First-principles data

We ran r²SCAN+rVV10 on monoclinic C6H12Br2N4NiO2 in P21/c, no. 14 and found that its total spin moment per formula unit is 0.00 μB.
When spinel CoFe2O4 in Fd-3m is calculated with r²SCAN+U, the total spin moment per formula unit is 7.0 μB.